First-principles data

Rb4BaCaAg2 (space group P3m1); r2SCAN+rVV10; unit cell volume 482.2 Å³; number of formula units Z 1
YZrRh (space group Pmmn); DFT-r2SCAN; volume of the unit cell 134.1 Å³; number of formula units Z 2
Mg2CdHg4S7 (space group R3m); DFT-PBEsol; cell volume (hexagonal axes, Z = 3) 1026 Å³; volume per atom 24.44 Å³
ordered Hf0.25Zr0.75Si (space group Pm); MACE-MPA-0 (machine-learned potential); unit cell volume 279.2 Å³; number of atoms in the cell 16
Cd4ZnTe5 (cadmium zinc telluride) (space group R3m); DFT-r2SCAN; cell volume (hexagonal axes) 1017 Å³; number of formula units Z 3; volume per atom 33.90 Å³
ZrSi6 (zirconium silicide) (space group C2/m); DFT-r2SCAN; cell volume (28 atoms) 547.7 Å³
bismuth oxytelluride (space group R3m); rev-vdW-DF2; cell volume V (hexagonal axes, 15 atoms) 323.0 Å³
Ga2AlAs3 (space group P3m1); DFT-HSE06; conventional cell volume (12 atoms) 275.4 Å³; volume per atom 22.95 Å³